Crystal; Symmetry; Method; Result
AlCm3S6; Cmc2_1, orthorhombic; r2SCAN; "electrons per atom (filled shells, Al 3p) 1.6; electrons per atom (filled shells, Cm 6d) 1.8; electrons per atom (filled shells, Cm 5f) 7.1; band centre from the valence band top (filled shells, Cm 5f) -2.29 eV; electrons per atom (filled shells, S 3p) 4.7; band centre from the valence band top (filled shells, S 3p) -2.08 eV"
Ta2Pd9Ga; P4/mmm, tetragonal; r2SCAN; formation energy -0.46 eV/atom